compound, symmetry, theory, result
UBr₄F, I4/m, r2SCAN+rVV10, volume of the conventional unit cell (Z = 2) 382.9 Å³
Cd2OBrF, C2/m, r2SCAN, unit cell volume 368.2 Å³; number of formula units Z 4